Formula, Symmetry, System, Method, Core-level binding energy referenced to the Fermi level [eV], Core-level shift (CLS) [eV], Initial-state BE shift [eV], BE shift due to core-hole screening [eV]
CrB-type vanadium monoboride, -, "B 1s photoelectron line, reference: ZrB2, in space group 191", r²SCAN, 187.22, -0.68, -0.58, -0.10
L11 PtCu, "R3̄m, #166", "Pt 4f photoelectron line, reference: platinum, in space group 225", r²SCAN, 71.30, 0.23, -0.08, 0.30